According to MACE-MPA-0 (machine-learned potential), MoCo2Si3 (R3m, No. 160) has a cell volume (hexagonal axes) of 249.0 Å³ and a number of atoms in the cell of 18.
According to PBEsol, Ni3SeO6 (R3) (remark: not the ground state) has a cell volume (hexagonal axes, 30 atoms) of 287.4 Å³.
At the PBEsol level, Li4CuAgAu2O4 (Fmm2, No. 42) shows a cell volume (Z = 4) of 606.7 Å³ and a volume per atom of 12.64 Å³.
At the PBE+D3(BJ) level, monoclinic InSe (C2/m) shows a cell volume (Z = 4) of 207.2 Å³.